r2SCAN predicts that CaPb in P4/mmm (remark: metallic, and in good metals electrons carry most of the heat) has a B/G of 1.76, a speed of longitudinal sound waves of 3.14 km s⁻¹, a S-wave velocity VS of 1.79 km s⁻¹, a mean acoustic wave velocity of 1.99 km s⁻¹, a θ_Debye of 191 K and a glass limit of κ_lat of 0.39 W m-1 K-1. r2SCAN predicts that La2Ni3RuP4 in P-4m2 (remark: metallic, and in good metals electrons carry most of the heat) has a B/G of 1.86, a speed of longitudinal sound waves of 5.83 km s⁻¹, a S-wave velocity VS of 3.26 km s⁻¹, a mean acoustic wave velocity of 3.63 km s⁻¹, a θ_Debye of 431 K and a glass limit of κ_lat of 1.1 W m-1 K-1. r2SCAN predicts that TaNbRu2 in P4/mmm (remark: metallic, and in good metals electrons carry most of the heat) has a B/G of 2.78, a speed of longitudinal sound waves of 5.43 km s⁻¹, a S-wave velocity VS of 2.68 km s⁻¹, a mean acoustic wave velocity of 3.00 km s⁻¹, a θ_Debye of 356 K and a glass limit of κ_lat of 0.95 W m-1 K-1. r2SCAN predicts that UO2(IO3)2 in P21/c has a B/G of 1.33, a speed of longitudinal sound waves of 3.07 km s⁻¹, a S-wave velocity VS of 1.88 km s⁻¹, a mean acoustic wave velocity of 2.08 km s⁻¹, a θ_Debye of 244 K and a glass limit of κ_lat of 0.59 W m-1 K-1. r2SCAN gives NiRhBi2 in P-3m1 (remark: metallic, and in good metals electrons carry most of the heat) a B/G of 2.66, a speed of longitudinal sound waves of 3.76 km s⁻¹, a S-wave velocity VS of 1.88 km s⁻¹, a mean acoustic wave velocity of 2.11 km s⁻¹, a θ_Debye of 231 K and a glass limit of κ_lat of 0.56 W m-1 K-1. r2SCAN+rVV10 predicts that Cu3SbTe4 in I-42m (remark: metallic, and in good metals electrons carry most of the heat) has a B/G of 2.72, a speed of longitudinal sound waves of 3.70 km s⁻¹, a S-wave velocity VS of 1.84 km s⁻¹, a mean acoustic wave velocity of 2.06 km s⁻¹, a θ_Debye of 203 K and a glass limit of κ_lat of 0.45 W m-1 K-1. r2SCAN gives Sr4Cu3In in Pmm2 (remark: metallic, and in good metals electrons carry most of the heat) a B/G of 2.19, a speed of longitudinal sound waves of 3.17 km s⁻¹, a S-wave velocity VS of 1.69 km s⁻¹, a mean acoustic wave velocity of 1.88 km s⁻¹, a θ_Debye of 180 K and a glass limit of κ_lat of 0.37 W m-1 K-1. r2SCAN predicts that Sc3CoSn in P6_3/mmc (remark: metallic, and in good metals electrons carry most of the heat) has a B/G of 1.54, a speed of longitudinal sound waves of 5.16 km s⁻¹, a S-wave velocity VS of 3.05 km s⁻¹, a mean acoustic wave velocity of 3.37 km s⁻¹, a θ_Debye of 365 K and a glass limit of κ_lat of 0.83 W m-1 K-1. r2SCAN gives La4Y11S22 in C2/m (remark: metallic, and in good metals electrons carry most of the heat) a B/G of 2.09, a speed of longitudinal sound waves of 5.44 km s⁻¹, a S-wave velocity VS of 2.94 km s⁻¹, a mean acoustic wave velocity of 3.28 km s⁻¹, a θ_Debye of 337 K and a glass limit of κ_lat of 0.75 W m-1 K-1. r2SCAN predicts that CaY2ZrO6 in R3 has a B/G of 2.17, a speed of longitudinal sound waves of 6.89 km s⁻¹, a S-wave velocity VS of 3.68 km s⁻¹, a mean acoustic wave velocity of 4.11 km s⁻¹, a θ_Debye of 508 K and a glass limit of κ_lat of 1.4 W m-1 K-1. r2SCAN gives Y2FeSi4 in Amm2 (remark: metallic, and in good metals electrons carry most of the heat) a B/G of 1.40, a speed of longitudinal sound waves of 6.02 km s⁻¹, a S-wave velocity VS of 3.64 km s⁻¹, a mean acoustic wave velocity of 4.03 km s⁻¹, a θ_Debye of 456 K and a glass limit of κ_lat of 1.1 W m-1 K-1. r2SCAN gives TaMo2B2 in P4/mbm (remark: metallic, and in good metals electrons carry most of the heat) a B/G of 1.62, a speed of longitudinal sound waves of 7.00 km s⁻¹, a S-wave velocity VS of 4.07 km s⁻¹, a mean acoustic wave velocity of 4.52 km s⁻¹, a θ_Debye of 591 K and a glass limit of κ_lat of 1.6 W m-1 K-1.